{"formula": "rocksalt LaSb", "xc": "MACE-MPA-0 (machine-learned potential)", "volume of the conventional unit cell (Z = 4) [Å³]": 282.8}
{"formula": "Li5ZrN3 (lithium zirconium nitride)", "sg": "Imm2", "xc": "r2SCAN meta-GGA", "volume of the conventional unit cell [Å³]": 187.7, "number of atoms in the cell": 18}
{"formula": "Ca-Au-Al compound CaAu3Al7", "sg": "R-3c", "xc": "r2SCAN meta-GGA", "volume of the conventional unit cell (hexagonal axes) [Å³]": 1191, "number of formula units Z": 6, "volume per atom [Å³]": 18.05}
{"formula": "Zr-Nb compound ZrNb2", "sg": "P-3m1", "xc": "r2SCAN+rVV10", "volume of the conventional unit cell [Å³]": 58.05, "number of formula units Z": 1}